DFT results

## CsKRb2Mg4Bi4 in I4mm, tetragonal
LDA results
unit-cell volume: 806.8 Å³
number of atoms in the cell: 24

## Pd2I3Cl in Pc, monoclinic
rev-vdW-DF2 results
cell volume V: 354.1 Å³
number of formula units Z: 2